r2SCAN run on orthorhombic nickel germanide finished: unit cell volume = 106.3 Å³, number of atoms in the cell = 8, volume per atom = 13.29 Å³
HSE06 run on CdZn7Se8 (F-43m) finished: unit cell volume = 1526 Å³, number of formula units Z = 4, volume per atom = 23.85 Å³
PBEsol run on Ga₂Al₃P₅ (#5) finished: cell volume = 406.5 Å³, number of formula units Z = 2
r2SCAN run on InW₆O₆ (#162) finished: unit-cell volume (13 atoms) = 195.0 Å³